Computed values

We ran GGA-PBEsol on tetragonal rutile tin dioxide (under uniaxial strain of +0.5% in the [001] direction) and found that its average Poisson strain is -0.182 %. When ordered In₀.₇₅Ga₀.₂₅Se [P3m1, no. 156] (under uniaxial strain of +1% in the [1-100] direction) is calculated with PBE+D3(BJ), the average Poisson strain is -0.252 %. We ran GGA-PBEsol on hcp lutetium (under uniaxial strain of +2% in the [0001] direction) and found that its average Poisson strain is -0.334 %. When GaBAs₂ [R3m, no. 160] (under uniaxial strain of +1.5% in the [0001] direction) is calculated with GGA-PBEsol, the average Poisson strain is -0.288 %. We ran r2SCAN meta-GGA on lonsdaleite silicon (under uniaxial strain of +1.5% in the [11-20] direction) and found that its average Poisson strain is -0.271 %. We ran r2SCAN+D3(BJ) on GeSSe [P3m1] (-1.5% uniaxial strain along [0001]) and found that its average Poisson strain is 0.120 %. When W2Si3C5 [R3m] (-2% uniaxial strain along [0001]) is calculated with GGA-PBEsol, the average Poisson strain is 0.533 %. We ran GGA-PBEsol on alpha-Ta2C [P-3m1] (+3% uniaxial strain along [0001]) and found that its average Poisson strain is -0.636 %. We ran GGA-PBEsol on 2H-NbLiS₂ (under uniaxial strain of -0.5% in the [0001] direction) and found that its average Poisson strain is 0.089 %. We ran GGA-PBEsol on hexagonal titanium diboride (under uniaxial strain of +1.2% in the [1-100] direction) and found that its average Poisson strain is -0.163 %. We ran GGA-PBEsol on α-zirconium [P6₃/mmc, no. 194] (under uniaxial strain of +1.2% in the [11-20] direction) and found that its average Poisson strain is -0.434 %. We ran GGA-PBEsol on ordered Sc₀.₅Al₀.₅N [P4/mmm, no. 123] (under uniaxial strain of -0.5% in the [110] direction) and found that its average Poisson strain is 0.120 %.